When In2O3 (Cmcm) is calculated with MACE-MPA-0 (machine-learned potential), the unit cell volume (Z = 4) is 245.5 Å³.
We ran r2SCAN+rVV10 on KCuTiTe3 (No. 63) and found that its unit cell volume (Z = 4) is 656.2 Å³ and its volume per atom is 27.34 Å³.
When Si15C17 (P-42m) is calculated with r²SCAN, the unit cell volume is 321.0 Å³, the number of atoms in the cell is 32 and the volume per atom is 10.03 Å³.
We ran PBEsol on NbNiAs (No. 62) and found that its unit cell volume is 166.4 Å³ and its number of formula units Z is 4.
When MgPt2In (No. 225) is calculated with r²SCAN, the unit cell volume is 266.4 Å³, the number of formula units Z is 4 and the volume per atom is 16.65 Å³.
When NaPF6 (F-43m) is calculated with PBE0, the unit cell volume (32 atoms) is 439.7 Å³.
When VRuCoGa (No. 216) is calculated with r²SCAN, the unit cell volume is 203.0 Å³, the number of atoms in the cell is 16 and the volume per atom is 12.69 Å³.
We ran r²SCAN on Zr5GaSn2 (No. 140) and found that its unit cell volume is 692.1 Å³ and its number of atoms in the cell is 32.
When K2Ca(CO3)2 (R-3m) is calculated with rev-vdW-DF2, the unit cell volume (hexagonal axes) is 451.4 Å³, the number of formula units Z is 3 and the volume per atom is 13.68 Å³.
We ran PBE on C54 TiSi2 (Fddd) and found that its unit cell volume (24 atoms) is 339.7 Å³.
We ran PBEsol on MgZrNi2 (No. 123) and found that its unit cell volume (4 atoms) is 61.10 Å³.
We ran PET-OMat-S (machine-learned potential) on hexagonal gallium nitride and found that its unit cell volume is 47.02 Å³ and its number of atoms in the cell is 4.